{"formula": "Ti2SiN", "sg": "P63/mmc", "xc": "DFT-r2SCAN", "average partial charge on titanium by Bader partitioning [e]": 1.49, "average partial charge on silicon by Bader partitioning [e]": -1.13, "average partial charge on nitrogen by Bader partitioning [e]": -1.85}
{"formula": "YRuP", "sg": "Pnma", "xc": "DFT-r2SCAN", "average partial charge on yttrium by Bader partitioning [e]": 1.64, "average partial charge on ruthenium by Bader partitioning [e]": -0.61, "average partial charge on phosphorus by Bader partitioning [e]": -1.03}
{"formula": "lead titanium oxide (PbTiO3)", "sg": "P21/m", "xc": "r2SCAN+rVV10", "average partial charge on lead by Bader partitioning [e]": 1.37, "average partial charge on titanium by Bader partitioning [e]": 2.29, "average partial charge on oxygen by Bader partitioning [e]": -1.22}
{"formula": "HgIrP2O8", "sg": "C2/m", "xc": "DFT-r2SCAN", "average partial charge on mercury by Bader partitioning [e]": 1.26, "average partial charge on iridium by Bader partitioning [e]": 1.96, "average partial charge on phosphorus by Bader partitioning [e]": 3.87, "average partial charge on oxygen by Bader partitioning [e]": -1.37}
{"formula": "BaY2S4 (barium yttrium sulfide)", "sg": "Cmcm", "xc": "r2SCAN+rVV10", "average partial charge on barium by Bader partitioning [e]": 1.48, "average partial charge on yttrium by Bader partitioning [e]": 2.03, "average partial charge on sulfur by Bader partitioning [e]": -1.39}
{"formula": "Ba2IrPtZn6 intermetallic", "sg": "Fm-3m", "xc": "DFT-r2SCAN", "average partial charge on barium by Bader partitioning [e]": 1.30, "average partial charge on iridium by Bader partitioning [e]": -1.42, "average partial charge on platinum by Bader partitioning [e]": -1.46, "average partial charge on zinc by Bader partitioning [e]": 0.05}
{"formula": "MgRuSi (magnesium ruthenium silicide)", "sg": "P4/nmm", "xc": "DFT-r2SCAN", "average partial charge on magnesium by Bader partitioning [e]": 1.59, "average partial charge on ruthenium by Bader partitioning [e]": -1.33, "average partial charge on silicon by Bader partitioning [e]": -0.26}
{"formula": "PbGa2O5 (lead gallium oxide)", "sg": "Cmcm", "xc": "DFT-r2SCAN", "average partial charge on lead by Bader partitioning [e]": 2.17, "average partial charge on gallium by Bader partitioning [e]": 2.01, "average partial charge on oxygen by Bader partitioning [e]": -1.24}
{"formula": "CeH2P2O6", "sg": "P-3m1", "xc": "r2SCAN+rVV10", "average partial charge on cerium by Bader partitioning [e]": 2.60, "average partial charge on hydrogen by Bader partitioning [e]": -0.56, "average partial charge on phosphorus by Bader partitioning [e]": 3.67, "average partial charge on oxygen by Bader partitioning [e]": -1.47}
{"formula": "ferric titanate (Fe2TiO5)", "sg": "C2/c", "xc": "r2SCAN+U", "average partial charge on iron by Bader partitioning [e]": 1.92, "average partial charge on titanium by Bader partitioning [e]": 2.41, "average partial charge on oxygen by Bader partitioning [e]": -1.25}
{"formula": "CsYBeTe3", "sg": "Cmcm", "xc": "r2SCAN+rVV10", "average partial charge on cesium by Bader partitioning [e]": 0.79, "average partial charge on yttrium by Bader partitioning [e]": 1.86, "average partial charge on beryllium by Bader partitioning [e]": 1.52, "average partial charge on tellurium by Bader partitioning [e]": -1.39}
{"formula": "InIr2O6 (indium iridium oxide)", "sg": "P21/m", "xc": "DFT-r2SCAN", "average partial charge on indium by Bader partitioning [e]": 2.06, "average partial charge on iridium by Bader partitioning [e]": 1.90, "average partial charge on oxygen by Bader partitioning [e]": -0.98}